DFT results

B₄V₃ (Immm, #71)
functional: DFT-r2SCAN
Tc using a Morel–Anderson pseudopotential μ* of 0.10: 0.00 K
Tc using a Morel–Anderson pseudopotential μ* of 0.16: 0.00 K

Al₃FeSi₂ (Pbcn, #60)
functional: DFT-r2SCAN
Tc using a Morel–Anderson pseudopotential μ* of 0.10: 3.5 K
Tc using a Morel–Anderson pseudopotential μ* of 0.16: 1.1 K

LuIr2 (Fd-3m)
functional: DFT-r2SCAN
Tc using a Morel–Anderson pseudopotential μ* of 0.10: 0.64 K
Tc using a Morel–Anderson pseudopotential μ* of 0.16: 0.11 K

Ca2Cu5Al5 (Pmmm)
functional: DFT-r2SCAN
Tc using a Morel–Anderson pseudopotential μ* of 0.10: 0.24 K
Tc using a Morel–Anderson pseudopotential μ* of 0.16: 0.00 K

NiPY (P6₃/mmc, #194)
functional: DFT-r2SCAN
Tc using a Morel–Anderson pseudopotential μ* of 0.10: 0.19 K
Tc using a Morel–Anderson pseudopotential μ* of 0.16: 0.00 K

In₂Te (P-3m1, #164)
functional: PBEsol + spin-orbit coupling
Tc using a Morel–Anderson pseudopotential μ* of 0.10: 1.7 K
Tc using a Morel–Anderson pseudopotential μ* of 0.16: 0.70 K

rocksalt titanium(IV) carbide (Fm-3m, #225)
functional: DFT-r2SCAN
Tc using a Morel–Anderson pseudopotential μ* of 0.10: 0.00 K
Tc using a Morel–Anderson pseudopotential μ* of 0.16: 0.00 K

TcTi (Pm-3m, #221)
functional: DFT-r2SCAN
Tc using a Morel–Anderson pseudopotential μ* of 0.10: 1.7 K
Tc using a Morel–Anderson pseudopotential μ* of 0.16: 0.37 K

YGa2 (P6/mmm)
functional: DFT-r2SCAN
Tc using a Morel–Anderson pseudopotential μ* of 0.10: 2.3 K
Tc using a Morel–Anderson pseudopotential μ* of 0.16: 0.96 K

InSSc₂ (R-3m, #166)
functional: DFT-r2SCAN
Tc using a Morel–Anderson pseudopotential μ* of 0.10: 0.11 K
Tc using a Morel–Anderson pseudopotential μ* of 0.16: 0.00 K

alpha-ZrSi (Pnma)
functional: DFT-r2SCAN
Tc using a Morel–Anderson pseudopotential μ* of 0.10: 0.00 K
Tc using a Morel–Anderson pseudopotential μ* of 0.16: 0.00 K

wolfram
functional: PBEsol + spin-orbit coupling
Tc using a Morel–Anderson pseudopotential μ* of 0.10: 0.00 K
Tc using a Morel–Anderson pseudopotential μ* of 0.16: 0.00 K

C₄Ta₃Ti (Pm-3m, #221)
functional: DFT-r2SCAN
Tc using a Morel–Anderson pseudopotential μ* of 0.10: 7.4 K
Tc using a Morel–Anderson pseudopotential μ* of 0.16: 3.5 K

CsGa7 (R-3m)
functional: DFT-r2SCAN
Tc using a Morel–Anderson pseudopotential μ* of 0.10: 2.2 K
Tc using a Morel–Anderson pseudopotential μ* of 0.16: 0.90 K

LaMg2 (P63/mmc)
functional: DFT-r2SCAN
Tc using a Morel–Anderson pseudopotential μ* of 0.10: 4.3 K
Tc using a Morel–Anderson pseudopotential μ* of 0.16: 2.6 K

SrRh2B2 (Fddd)
functional: DFT-r2SCAN
Tc using a Morel–Anderson pseudopotential μ* of 0.10: 0.00 K
Tc using a Morel–Anderson pseudopotential μ* of 0.16: 0.00 K